DFT-r2SCAN run on HgCu2O4 [I41/a, No. 88] finished: unit cell volume (28 atoms) = 310.2 Å³
DFT-r2SCAN run on TiTc2Te [Fm-3m] finished: volume of the conventional unit cell = 248.5 Å³, number of atoms in the cell = 16, volume per atom = 15.53 Å³
r2SCAN+rVV10 run on Bi4NiTb2 [P-4m2, No. 115] finished: volume of the unit cell = 186.1 Å³, number of atoms in the cell = 7
DFT-HSE06 run on CaLa2TiO6 [R-3] finished: unit-cell volume (hexagonal axes, 30 atoms) = 407.5 Å³
SevenNet-0 (machine-learned potential) run on Ti2CaBaO6 [Amm2, No. 38] finished: unit cell volume = 268.3 Å³, number of formula units Z = 2
HSE06+D3 run on zinc-blende ZnPo finished: unit cell volume (8 atoms) = 243.0 Å³, volume per atom = 30.37 Å³
DFT-PBEsol run on Pb2HgTeO6 [Fm-3m, No. 225] finished: volume of the unit cell = 576.3 Å³, number of formula units Z = 4, volume per atom = 14.41 Å³
rMS-RPBEl run on Ba4SbCl5 [Immm, No. 71] finished: volume of the conventional unit cell (20 atoms) = 810.9 Å³, volume per atom = 40.54 Å³
DFT-r2SCAN run on ZnAgHf2 [P4mm, No. 99] finished: conventional cell volume (Z = 1) = 75.36 Å³
DFT-PBEsol run on VTiGe [Pnma, No. 62] finished: volume of the conventional unit cell = 175.4 Å³, number of formula units Z = 4
DFT-PBE run on BeBO3 [P2/c, No. 13] finished: cell volume (Z = 4) = 183.4 Å³
DFT-r2SCAN run on BaH(OH) [P4/nmm] finished: volume of the unit cell (Z = 2) = 112.1 Å³
PBE0 run on Ga2AlIn3As3Sb3 [P31m, No. 157] finished: unit cell volume (12 atoms) = 342.2 Å³
MACE-MPA-0 (machine-learned potential) run on B2 RuGa [Pm-3m, No. 221] finished: conventional cell volume = 28.04 Å³, number of atoms in the cell = 2
DFT-r2SCAN run on SrCaAu4In2 [R-3m] finished: volume of the unit cell (hexagonal axes, 24 atoms) = 570.7 Å³
DFT-PBE run on Co2FeB [Cmcm, No. 63] finished: unit-cell volume (Z = 4) = 151.8 Å³
DFT-r2SCAN run on RbPtCu5AlAs2 [P3m1] finished: unit cell volume (Z = 1) = 177.8 Å³
WC run on GaPt6W [P4/mmm, No. 123] finished: unit cell volume (Z = 1) = 120.9 Å³
DFT (LDA) run on PdK2C2 [P-3m1, No. 164] finished: conventional cell volume (Z = 1) = 109.6 Å³
r2SCAN+rVV10 run on RbI4Br [P-1, No. 2] finished: cell volume V = 545.6 Å³, number of formula units Z = 2
optPBE-vdW run on In2Cu2NiAuHf2 [P-4m2, No. 115] finished: unit cell volume = 137.3 Å³, number of atoms in the cell = 8, volume per atom = 17.16 Å³
DFT-r2SCAN run on Al6MnSi2 [P-62m, No. 189] finished: cell volume (9 atoms) = 138.7 Å³
PBEsol+D3(BJ) run on Cd2Mg2KSb3 [R-3m, No. 166] finished: unit cell volume (hexagonal axes) = 675.6 Å³, number of atoms in the cell = 24
PET-OMat-S (machine-learned potential) run on SnGeSi6 [P1, No. 1] finished: conventional cell volume (8 atoms) = 179.7 Å³
MEAM (force field) run on Fe2Mn [P-3m1, No. 164] finished: cell volume V (Z = 2) = 71.24 Å³, volume per atom = 11.87 Å³
DFT-r2SCAN run on PdY2As2 [P63mc, No. 186] finished: unit cell volume (Z = 2) = 220.1 Å³, volume per atom = 22.01 Å³
CHGNet 0.3.0 (machine-learned potential) run on Ga3AsSb2 [P3m1] finished: volume of the unit cell (6 atoms) = 166.0 Å³
DFT (LDA) run on BeK2Rb2P2 [R3m, No. 160] finished: unit cell volume (hexagonal axes) = 658.7 Å³, number of formula units Z = 3, volume per atom = 31.37 Å³
SOGGA run on Nb2ZrCN2 [Imm2, No. 44] finished: unit cell volume (12 atoms) = 132.8 Å³, volume per atom = 11.06 Å³
DFT-r2SCAN run on SrTeO3 [Pbca, No. 61] finished: volume of the conventional unit cell (Z = 16) = 1446 Å³
DFT-PBE run on GaInTe5 [I-4, No. 82] finished: unit cell volume (14 atoms) = 490.5 Å³
DFT-r2SCAN run on 6H-ZnS [P63mc, No. 186] finished: volume of the unit cell (12 atoms) = 234.6 Å³